Within r²SCAN, tetragonal Hg2 P4 Si1 Sn1 (I-4) is found to have a magnetic moment of 0.00 μB/formula unit. Within r²SCAN, tetragonal Al2 Be1 P4 Sn1 (I-4) is found to have a magnetic moment of 0.00 μB/formula unit. tetragonal Cr1 Si3 Ta4 (I4/mcm) was studied in r²SCAN, where its magnetic moment equals 0.00 μB/formula unit. Within r²SCAN, orthorhombic Han purple (Cmcm) is found to have a magnetic moment of 0.00 μB/formula unit. Within r²SCAN+rVV10, Bi4GeSe7 (P-3m1) is found to have a magnetic moment of 0.00 μB/formula unit. hexagonal As2 Ge4 Sc1 V6 (P6/mmm) was studied in r²SCAN, where its magnetic moment equals 0.00 μB/formula unit. Within r²SCAN+rVV10, rhombohedral F6 Ga1 Nb1 (R-3) is found to have a magnetic moment of 0.00 μB/formula unit. Within GGA-PBE, CsLa2F7 (C2/c) is found to have a magnetic moment of 0.00 μB/formula unit. Within rev-vdW-DF2, Ga7AsSe20 (Cm) is found to have a magnetic moment of 0.00 μB/formula unit. Within r²SCAN+rVV10, orthorhombic C1 Y3 (Immm) is found to have a magnetic moment of 0.00 μB/formula unit. Within r²SCAN, orthorhombic Ni3 Pd2 W1 (Cmmm) is found to have a magnetic moment of 0.00 μB/formula unit. monoclinic Cr2 Na2 O13 Ti4 (C2/m) was studied in r²SCAN (remark: another spin order may be lower), where its magnetic moment equals 4.01 μB/formula unit. Within r²SCAN+rVV10, SnNbS2 (P21/c) is found to have a magnetic moment of 0.00 μB/formula unit. Within r²SCAN, Ti6Re5Ir (Immm) is found to have a magnetic moment of 0.00 μB/formula unit. Within r²SCAN, tetragonal Co1 Ni2 Sc6 (I4/mcm) is found to have a magnetic moment of 0.00 μB/formula unit. Within r²SCAN, orthorhombic Cu3 Pt1 Zr4 (Pmm2) is found to have a magnetic moment of 0.00 μB/formula unit. orthorhombic Co5 Cu1 Hf6 (Immm) was studied in r²SCAN, where its magnetic moment equals 4.21 μB/formula unit. tetragonal Ge2 Ho1 Os2 (I4/mmm) was studied in r²SCAN+rVV10 (remark: another spin order may be lower), where its magnetic moment equals 3.99 μB/formula unit. Within rVV10, δ-titanium hydride (Fm-3m) is found to have a magnetic moment of 0.00 μB/formula unit. Within GGA-PBEsol, orthorhombic Cr1 Fe2 Si3 (Cmmm) (remark: another spin order may be lower) is found to have a magnetic moment of 4.22 μB/formula unit. monoclinic Cs1 O2 Tl1 (C2/m) was studied in r²SCAN, where its magnetic moment equals 0.00 μB/formula unit. Within r²SCAN, rhombohedral O3 Sc1 V1 (R3c) (remark: another spin order may be lower) is found to have a magnetic moment of 2.0 μB/formula unit. Rb3MoCl6 (P-31c) was studied in r²SCAN+U+rVV10, where its magnetic moment equals 3.0 μB/formula unit. Within r²SCAN, monoclinic Co1 La8 Pd2 Rh1 (P2/m) is found to have a magnetic moment of 0.00 μB/formula unit.